DFT results

1. monoclinic Pt2SnGeSe2 [P2_1, monoclinic], -1.5% isotropic strain within the (001) plane: DFT-HSE06 distance from Pt to its farthest first-shell neighbor 2.642 angstrom, relative change in the (001) interplanar spacing 0.895 %
2. orthorhombic Pt2Ni3TiAl6 [Amm2, orthorhombic], +1.5% uniaxial strain parallel to [100]: DFT-r2SCAN distance from Pt to its farthest first-shell neighbor 3.281 angstrom
3. orthorhombic Fe5Co5PtNi [Imm2, orthorhombic], +0.5% isotropic strain within the (001) plane: DFT-PBEsol distance from Pt to its farthest first-shell neighbor 2.975 angstrom, relative change in the (001) interplanar spacing -0.822 %